Calculated properties

r²SCAN+U run on Cu2NiTaO6 in P1 finished: Vzz at the Ni nucleus = 5.34 ×10²¹ V/m², EFG asymmetry parameter η at the Ni site = 0.10, Ni quadrupolar coupling constant CQ (absolute value) = 20.9 MHz, highest pure quadrupole resonance frequency of nickel = 10.5 MHz, Vzz at the Ta nucleus = 14.8 ×10²¹ V/m², EFG asymmetry parameter η at the Ta site = 0.38
HSE06 hybrid DFT run on AgH2Cl4 in P-1 finished: calculated Eg (direct) = 1.63 eV